First-principles data

| formula | space group | case | theory | remark | result |
|---|---|---|---|---|---|
| RbCuMnBr6 | C2 | - | r2SCAN+U+rVV10 | - | Θ_CW 35 K |
| perovskite potassium trifluorocobaltate(II) | #221 | - | r2SCAN+U | - | m*_DOS (electrons) 38 m_0; conduction-band effective DOS at 300 K 6e+21 per cm³; CB1–CB2 separation within the CBM spin channel 0.83 eV; hole effective mass m_h* 13 m_0; hole DOS mass m_dh 21 m_0; effective valence band density of states (300 K) 2.4e+21 per cm³ |
| OsCuO3 | R-3 | - | r2SCAN meta-GGA | doubtful: it includes the strain energy of another functional's geometry | formation enthalpy -0.78 eV/atom |
| PtMgBa | #129 | - | r2SCAN meta-GGA | metallic, and in good metals electrons carry most of the heat | bulk modulus divided by modulus of rigidity 2.01; compressional wave velocity 2.74 km s⁻¹; v_t 1.50 km s⁻¹; average speed of sound 1.67 km s⁻¹; θ_Debye 166 K; minimum lattice thermal conductivity κ_min 0.35 W/(m·K) |
| CuAuPd2 | #123 | - | GGA-PBEsol | - | volume per atom 14.3 Å³ per atom |
| Zr3Zn2Al4 | C2/m | - | r2SCAN meta-GGA | - | reflectivity at 450 nm 44 %; reflectivity at 550 nm 47 %; reflectivity at 633 nm 49 %; reflectivity at 650 nm 50 % |
| Cr2CuSe4 | #227 | - | r2SCAN meta-GGA | metallic, and in good metals electrons carry most of the heat | κ_e at 300 K (Wiedemann–Franz, PBEsol) 10 W/(m·K); bulk modulus divided by modulus of rigidity 2.58; compressional wave velocity 4.60 km s⁻¹; v_t 2.33 km s⁻¹; average speed of sound 2.61 km s⁻¹; θ_Debye 286 K; minimum lattice thermal conductivity κ_min 0.70 W/(m·K) |
| Bi2Se2S | #62 | substitutional nickel on the bismuth site, site 4c at 0.01 0.25 0.17, in the growth that favours it most | r2SCAN+rVV10 with HSE06 band edges | further charges may be stable | defect formation energy E^f for a mid-gap Fermi level 1.26 eV |
| PtRh | #123 | - | r2SCAN meta-GGA | - | real part of the relative permittivity at 633 nm -29; absorptive part ε_2 of the complex permittivity for 633 nm light 26 |
| alpha-quartz SiO2 | P3221 | Ge on Si's site next to Ge on Si's site | PBE0 | - | binding energy E_b (positive if bound) for Ge_Si^{×} + Ge_Si^{×} -> (Ge_Si-Ge_Si)^{×} 0.01 eV |
| Fe5Sn2Si | Cmmm | - | HSE06 hybrid DFT | not the ground state | computed band-gap energy 0.00 eV |
| Sr2Rh2Br | P63/mmc | - | r2SCAN+rVV10 | - | real part of the relative permittivity at 633 nm 5.3; absorptive part ε_2 of the complex permittivity for 633 nm light 9.7 |
| AuPtZr4 | #124 | - | r2SCAN meta-GGA | - | reflectivity at 450 nm 53 %; reflectivity at 550 nm 59 %; reflectivity at 633 nm 61 %; reflectivity at 650 nm 62 % |
| Al8Ir2RhTi | #123 | - | PET-OMat-S (machine-learned potential) | - | shear modulus (VRH average) 53.86 GPa; Hill Young's modulus E_H 138.7 GPa; Poisson's ratio (Voigt–Reuss–Hill average) 0.287 |
| copper gallium ditelluride (CuGaTe2) | #160 | electron transport | r2SCAN + SOC | The undoped crystal's own electrons and holes change the coefficient by 10 μV/K or more up to 10²⁰ per cm³ at 300 K, up to 10²⁰ at 600 K and up to 10²¹ at 900 K, and the second set's often at heavier doping and lower temperature too. Those values hang on the overlap, and on giving electrons and holes the same relaxation time. r2SCAN can close a real gap. HSE06 gives these bands no gap | thermopower at 600 K for a doping level of 1e+18 cm⁻³ -38 uV/K; thermopower at 600 K for a doping level of 1e+19 cm⁻³ -39 uV/K; thermopower at 600 K for a doping level of 1e+20 cm⁻³ -46 uV/K; thermopower at 600 K for a doping level of 1e+21 cm⁻³ -58 uV/K |
| MoCrO3 | #13 | - | r2SCAN+U | - | volume per atom 10.8 Å³ per atom |
| ZnLaSr2 | #99 | - | r2SCAN meta-GGA | - | CIELAB lightness 81; a* coordinate in CIELAB color space 0.00; CIELAB b* 5; C* value in CIELAB color space 5 |
| a-Al0.8La0.2O0.91N0.39 in contact with InP | - | - | r2SCAN with hybrid band edges | a learned potential made the glass; this method failed its lab check | ΔE_c (Al0.8La0.2O0.91N0.39 relative to InP) 2.429 eV; ΔE_v (InP relative to Al0.8La0.2O0.91N0.39) 1.226 eV |
| BaZnPF | P4/nmm | (101) surface, ending in P over ZnF, from the bulk band edges | HSE06 hybrid DFT | - | surface ionisation energy 4.55 eV |
| Ni2Pd8Ga | C2/m | no spin | OFR2 | - | near-Fermi-level density of states (DOS, window half-width ≈ 0.4 eV) 1.492 states/eV per atom |
| AlPd2Ta | #65 | - | r2SCAN meta-GGA | - | volumetric mass density 11.60 g/cm^3; average nearest-neighbor distance ⟨d_NN⟩ 2.661 Å; Ta–neighbour distance averaged over the 12 closest atoms 2.872 Å |
| MgSi2B12 | #62 | p-type conduction | HSE06 + SOC | - | thermopower at 300 K for a doping level of 1e+18 cm⁻³ 629 uV/K; thermopower at 300 K for a doping level of 1e+19 cm⁻³ 431 uV/K; thermopower at 300 K for a doping level of 1e+20 cm⁻³ 236 uV/K; thermopower at 300 K for a doping level of 1e+21 cm⁻³ 61 uV/K |
| Sn2NpF8 | #12 | - | r2SCAN+rVV10 | - | formation enthalpy -3.13 eV/atom |
| H2MnP2O7 | #15 | - | GGA-PBEsol | - | highest spin moment of any atom 4.246 Bohr magnetons |
| PbIn2HgCl4 | #12 | - | PET-OMAD-S (machine-learned potential) | - | bulk elastic modulus 20 GPa |
| Mo on CdSe(0001) | - | - | r2SCAN meta-GGA | - | γ_int 1.17 J/m² |
| KCaCeBr6 | P-31c | - | r2SCAN+U | - | centroid of the occupied Br 4p PDOS (E_VBM = 0) -2.28 eV |
| VCu16Bi7O32 | #5 | - | r2SCAN+U | - | volume per atom 11.2 Å³ per atom |
| film of cubic RbH (110) on orthorhombic Al2TiO5 (010) | - | - | r2SCAN+rVV10 | - | ideal work of separation (W_sep) 0.869 J/m²; minimum atom–atom distance between film and substrate 1.67 Å; dipole potential step across the interface -2.07 eV |
| GaZrSbO6 | P42nm | - | r2SCAN meta-GGA | signs depend on the cell's orientation | second-order nonlinear coefficient d33 1.39 pm/V; second-order nonlinear coefficient d31 -0.31 pm/V |
| Pb6LaO7Br | Cmcm | - | r2SCAN+rVV10 | - | hole DOS mass m_dh 2.7 m_0; effective valence band density of states (300 K) 1.1e+20 per cm³; valence-band separation E_v1 − E_v2 0.19 eV |
| CdAu2SiSe2Te2 | #5 | - | PBEsol+D3 | - | directional harmonic mean hole mass ⟨1/m_h*⟩⁻¹ 0.193 m_0 |